First-principles data

We ran PBEsol on N-phase sodium niobate and found that its ρ_calc is 4.56 g/cm³ and its E_hull (compound itself excluded from the hull) is -45 meV per atom. When NaNbO3 (orthorhombic, Pbcm) is measured, the density is 4.55 g/cm³.

We ran r2SCAN+rVV10 on Pb2PoTe [Fd-3m] and found that its B0 is 43 GPa.

When a neutral germanium vacancy (V_Ge) in Hf3Ge2 [P4/mbm] (Ge-rich growth conditions) is calculated with r2SCAN, the formation energy E_f is 3.43 eV.

We ran r2SCAN on Cu14ZnAl [Amm2] and found that its partial DOS of Cu 3d states at EF per eV and Cu atom is 0.10, its partial DOS of Zn 3d states at EF per eV and Zn atom is 0.010 and its partial DOS of Al 3p states at EF per eV and Al atom is 0.49.